DFT results

r²SCAN predicts that SiO$_{2}$(amorphous)/HfO$_{2}$(largely crystalline) with a layer of 75% Ta–25% Pm mixed oxide (remark: a learned potential made the glass) has a threshold shift of -0.230 V, an added thickness of 3.132 Å and an energy per cation from its crystalline oxide of -0.043 eV.

r²SCAN predicts that amorphous SiO2/largely crystalline HfO2 with an oxide layer of 75% Ti and 25% Pm (remark: a learned potential made the glass) has a threshold shift of -0.133 V, an added thickness of 2.493 Å and an energy per cation from its crystalline oxide of -0.045 eV.

r²SCAN gives SiO$_{2}$(amorphous)/HfO$_{2}$(largely crystalline) with a layer of 75% Nd–25% In mixed oxide (remark: a learned potential made the glass) a threshold shift of -0.506 V, an added thickness of 2.643 Å and an energy per cation from its crystalline oxide of -0.154 eV.